crystal  symmetry  case  theory  remark  result
GaInB2P3Sb  Cm  -  MACE-MPA-0 (machine-learned potential)  doubtful: it relaxed to a cell whose proportions differ from the given one's by over 8%  volume 18.4 Å³/atom
Ni9Zr2Y  P4/mmm  -  DFT (r2SCAN)  -  states at the Fermi level per eV per atom of its element (Y 4d) 0.072; states at the Fermi level per eV per atom of its element (Zr 4d) 0.093; states at the Fermi level per eV per atom of its element (Ni 3d) 0.26
CoCr3P4  Pm  -  DFT (r2SCAN)  metallic, and in good metals electrons carry most of the heat  bulk over shear modulus 1.06; longitudinal sound speed 6.39 km/s; transverse sound speed 4.13 km/s; mean sound speed 4.54 km/s; Debye temperature 572 K; minimum lattice thermal conductivity 1.5 W/(m K)
Rb2CuBr3  Pnma  -  hybrid DFT (HSE06)  -  calculated band gap 3.66 eV
ordered SnTe0.5S1.5  C2/m  -  r2SCAN+rVV10  -  calculated layer band gap 0.88 eV; calculated layer least direct gap 0.89 eV; calculated layer band gap with spin-orbit coupling 0.84 eV
In4As3Te(101) surface  I-42m  terminated by Te over In and, on the other side, terminated by In over As  r2SCAN+rVV10  -  mean surface energy 0.45 J/m²; mean tensile surface stress averaged over directions 1.7 N/m
InAl4P5  I-4  -  r2SCAN+D3(BJ)  doubtful: it includes the strain energy of another functional's geometry  formation energy -0.66 eV/atom
ordered ZrGa0.75Al0.25  Pmm2  -  DFT (r2SCAN)  -  states at the Fermi level 0.57 per eV per atom
ordered Hg0.6Cd0.4Te  R-3m  -  DFT (PBEsol)  doubtful: the k-mesh, or the interpolation on it, may be too coarse  density of states within about 0.2 eV of the Fermi level 0.505 states/eV per atom
Ga2IrO5  R-3m  -  DFT (r2SCAN)  the magnetic order is undecided  largest atomic moment 0.08 μB; magnetisation 0.02 T; size of the spin polarisation at Fermi level 0.00 %; lead of parallel spins over the best other order 1 meV per magnetic atom
CuLaSrO4  I4mm  -  DFT (r2SCAN)  -  Neel temperature 424 K; mean field temperature 842 K; Curie Weiss temperature -657 K; magnon bandwidth 423 meV; fastest magnon speed 170 km/s
Bi2IrSc5  Pnma  -  DFT (r2SCAN)  -  formation energy -0.80 eV/atom